* AgAlGe [Ama2]: r2SCAN meta-GGA unit cell volume 211.8 Å³, number of formula units Z 4
* K2PtSi2 [P-3m1]: r2SCAN meta-GGA unit cell volume 186.0 Å³, number of atoms in the cell 5
* BaGe7P12 [R-3]: r2SCAN meta-GGA unit cell volume (hexagonal axes) 1311 Å³, number of formula units Z 3
* RbCuF4 [I4/mcm]: r2SCAN meta-GGA unit cell volume (24 atoms) 345.4 Å³, volume per atom 14.39 Å³
* AsSb3SeTe5 [Cm]: PBE+D3(BJ) unit cell volume 583.4 Å³, number of formula units Z 2
* Cu2Ni2Mo3O12 [C2/c]: r2SCAN+U unit cell volume (76 atoms) 1124 Å³
* Ba5Pt3Sb [R3m]: r2SCAN+rVV10 unit cell volume (hexagonal axes, Z = 3) 1012 Å³, volume per atom 37.49 Å³
* K3ClF6 [P21/c]: r2SCAN meta-GGA unit cell volume (Z = 2) 371.8 Å³